According to PBEsol, Co$_{8}$WTi$_{3}$ (R3m, No. 160) has a volume of the conventional unit cell (hexagonal axes, 36 atoms) of 419.5 Å³. At the r2SCAN+U+rVV10 level, TiHCl$_{2}$ (C2/c, No. 15) shows a cell volume (Z = 4) of 309.1 Å³.